First-principles data

r2SCAN+rVV10 predicts that VTeS in C2/m has a cell volume V of 260.5 Å³ and a number of formula units Z of 4.
PET-OMat-S (machine-learned potential) gives USb2 in Pa-3 a cell volume V (Z = 4) of 411.7 Å³ and a volume per atom of 34.31 Å³.
DFT (PBEsol) gives PbCaS2 in R-3m a cell volume V (hexagonal axes) of 290.5 Å³ and a number of atoms in the cell of 12.
PET-MAD-S 1.6 (machine-learned potential) predicts that ZrHf3O8 in P-4m2 has a cell volume V (12 atoms) of 169.6 Å³ and a volume per atom of 14.13 Å³.
r2SCAN+D3(BJ) gives ZrO2 in P42/nmc a cell volume V (6 atoms) of 67.15 Å³.
DFT (PBEsol) gives LiTaO3 in Cmcm a cell volume V of 279.5 Å³, a number of atoms in the cell of 20 and a volume per atom of 13.97 Å³.
Stillinger-Weber (force field) gives Cd4HgTeSe4 in Cm a cell volume V (20 atoms) of 579.0 Å³.
DFT (r2SCAN) predicts that KNaC2 in Pnma has a cell volume V of 305.9 Å³ and a number of atoms in the cell of 16.
DFT (r2SCAN) gives hcp Ni in P6_3/mmc a cell volume V (2 atoms) of 21.11 Å³ and a volume per atom of 10.55 Å³.
PET-OMat-S (machine-learned potential) gives Ti2PbSi in Pmn21 a cell volume V (Z = 2) of 151.2 Å³ and a volume per atom of 18.90 Å³.
DFT (r2SCAN) predicts that SrCu2GeP in I4mm has a cell volume V (10 atoms) of 174.3 Å³ and a volume per atom of 17.43 Å³.
PET-OMat-S (machine-learned potential) predicts that Hf2ZrTi2N5 in Imm2 has a cell volume V of 220.4 Å³ and a number of formula units Z of 2.
r2SCAN+D4 gives Nb2Mo2O11 in C2/m a cell volume V (30 atoms) of 395.1 Å³.
r2SCAN+SOC gives VMo7 in P4/mmm a cell volume V of 122.7 Å³, a number of atoms in the cell of 8 and a volume per atom of 15.34 Å³.
MACE-MPA-0+D3(BJ) (machine-learned potential) gives HgF in I4/mmm a cell volume V of 158.5 Å³ and a number of atoms in the cell of 8.
PET-OMAD-S (machine-learned potential) gives Sc4AsP3 in Pm-3m a cell volume V of 148.1 Å³ and a number of atoms in the cell of 8.
DFT (r2SCAN) predicts that kalsilite (KAlSiO4) in P63 has a cell volume V of 201.5 Å³ and a number of atoms in the cell of 14.
r2SCANh predicts that Tl2AlCrF6 in I4/mmm has a cell volume V (20 atoms) of 307.6 Å³.
DFT (r2SCAN) gives AgCuIn4 in C2/m a cell volume V of 255.7 Å³ and a number of atoms in the cell of 12.
rev-vdW-DF2 predicts that Hf5SSe9 in Cm has a cell volume V of 737.8 Å³ and a number of formula units Z of 2.
r2SCAN+U predicts that AgMg8Ni15O24 in Cm has a cell volume V (96 atoms) of 895.7 Å³.
DFT (r2SCAN) gives Nb2Fe3Ga in P6_3/mmc a cell volume V of 166.8 Å³, a number of atoms in the cell of 12 and a volume per atom of 13.90 Å³.
DFT (PBE) gives KI3 in C2/m a cell volume V (24 atoms) of 1633 Å³.
PET-OMAD-S (machine-learned potential) gives WS3 in P4/nmm (remark: doubtful: it relaxed to a cell whose proportions differ from the given one's by over 8%) a cell volume V of 227.5 Å³ and a number of formula units Z of 2.
hybrid DFT (HSE06) gives ZnMnSn in P4/nmm (remark: not the ground state) a cell volume V (6 atoms) of 117.5 Å³ and a volume per atom of 19.58 Å³.
SevenNet-0 (machine-learned potential) predicts that Ga3NO3 in P6_3/m has a cell volume V (14 atoms) of 189.2 Å³.
optPBE-vdW predicts that HfZr3Sb2 in P1 has a cell volume V of 274.3 Å³, a number of atoms in the cell of 12 and a volume per atom of 22.86 Å³.
DFT (r2SCAN) gives CaAu6 in C2/c a cell volume V of 544.9 Å³ and a number of atoms in the cell of 28.
MACE-MPA-0 (machine-learned potential) gives CsI in Fm-3m a cell volume V of 465.2 Å³ and a number of formula units Z of 4.
hybrid DFT (HSE06) predicts that CaMg2CdTe3Se in P1 has a cell volume V of 445.3 Å³ and a number of atoms in the cell of 16.
PBE0+SOC gives HgGa2Se2 in C2/m (remark: doubtful: it relaxed to a cell whose proportions differ from the given one's by over 8%) a cell volume V (Z = 2) of 294.9 Å³.
SevenNet-0 (machine-learned potential) gives Cu2SnTe3 in Cc a cell volume V of 707.1 Å³, a number of formula units Z of 4 and a volume per atom of 29.46 Å³.